Simulation summary

compound & symmetry & functional & free-carrier plasma frequency [eV] & rms band velocity at the Fermi level [×10⁵ m/s] & ρ·λ [×10⁻¹⁶ Ω m²] & lowest plasma frequency ωp [eV] & highest plasma frequency ωp in any direction [eV] & ρλ along the most favorable axis [×10⁻¹⁶ Ω m²] \\
\hline
Cu2GaSnTe4 & I-42m, #121 & r2SCAN+rVV10 & 2.34 & 4.34 & 40.5 & 0.95 & 2.78 & 29.2 \\